{"formula": "Pd14CuAl", "sg": "Amm2", "xc": "r2SCAN", "nearest neighbours (Pd–Al) [Å]": 2.63, "nearest neighbours (Pd–Cu) [Å]": 2.64, "nearest neighbours (Pd–Pd) [Å]": 2.71}
{"formula": "CaV4O9", "sg": "P4/n", "xc": "r2SCAN+U with the gap of HSE06, with independent particles", "film's extinction coefficient k at 193 nm": 0.19, "film's refractive index n at 193 nm": 2.75}
{"formula": "Nb3CrGa2C2", "sg": "P3m1", "xc": "r2SCAN", "nearest neighbours (Cr–C) [Å]": 2.02, "nearest neighbours (Nb–C) [Å]": 2.17, "nearest neighbours (Cr–Ga) [Å]": 2.74, "nearest neighbours (Nb–Ga) [Å]": 2.82}
{"formula": "CsGeAsCl6", "sg": "P312", "xc": "r2SCAN+rVV10", "electron mass (in the ab plane) [m_e]": 1.1, "electron mass (along c) [m_e]": 2.4}
{"formula": "Pr2PdGa12", "sg": "P4/nbm", "xc": "r2SCAN", "remark": "metallic, and in good metals electrons carry most of the heat", "bulk over shear modulus": 1.67, "longitudinal sound speed [km/s]": 4.44, "transverse sound speed [km/s]": 2.56, "mean sound speed [km/s]": 2.84, "Debye temperature [K]": 316, "minimum lattice thermal conductivity [W/(m K)]": 0.74}
{"formula": "BaAg2In2", "sg": "I4/mmm", "xc": "r2SCAN", "absorption of a small sphere in water (400 to 700 nm) [μm²/μm³]": 30, "absorption of a small sphere in water (700 to 1350 nm) [μm²/μm³]": 3.6}
{"formula": "SrPaMo2O8", "sg": "I-4", "xc": "r2SCAN+U shifted to the HSE06 gap", "computed onset above band gap [eV]": 0.03, "onset of direct absorption at 10 per μm [eV]": 1.86, "direct absorption at 589 nm [per μm]": 23, "efficiency of an ideal solar cell 0.5 μm thick by direct absorption [%]": 32.0}
{"formula": "Na2CdSnSe2S2", "sg": "C2", "xc": "r2SCAN", "mean electron effective mass [electron masses]": 0.29}
{"formula": "La2CuO4", "sg": "Cmce", "xc": "GW (G₀W₀@r2SCAN)", "quasiparticle weight at valence top": 0.68, "quasiparticle weight at conduction bottom": 0.65}
{"formula": "C18H28Cl2F10P2Pd", "sg": "P-1", "xc": "r2SCAN", "r2SCAN gap without the coupling [eV]": 2.70}
{"formula": "In2GeO", "sg": "I-42d", "xc": "LDA", "density of states within about 0.2 eV of the Fermi level [states/eV per atom]": 0.113}
{"formula": "KYGeSe3", "sg": "P2_1/m", "xc": "r2SCAN+rVV10", "energy above hull [meV/atom]": 34, "cohesive energy [eV/atom]": 4.32, "density [g/cm³]": 4.17}